First-principles data

Calculations on Mn3Ta2Ti3 in Immm with r²SCAN yield a site-projected magnetic moment of Ta of -0.23 μ_B.
Calculations on TiLuF6 in Immm with r2SCAN+U yield a site-projected magnetic moment of Ti of 0.73 μ_B.
With r²SCAN, we obtain for NbFe9Al2 in P4/mmm a site-projected magnetic moment of Nb of -0.78 μ_B and a site-projected magnetic moment of Al of -0.16 μ_B.
Calculations on EuNpO4 in C2/c with r²SCAN yield a site-projected magnetic moment of Eu of 6.05 μ_B and a site-projected magnetic moment of Np of 1.66 μ_B.
With r²SCAN, we obtain for Ti3Ge in Pm-3n a site-projected magnetic moment of Ti of 0.37 μ_B and a site-projected magnetic moment of Ge of -0.04 μ_B.
With r²SCAN, we obtain for NiFe3V12 in Pmmm a site-projected magnetic moment of Ni of -0.04 μ_B.
With r²SCAN, we obtain for FeCo2 in Cmcm a site-projected magnetic moment of Fe of 2.95 μ_B.
With r²SCAN, we obtain for Pt2Pd3Fe3 in Pmmm a site-projected magnetic moment of Pt of 0.43 μ_B.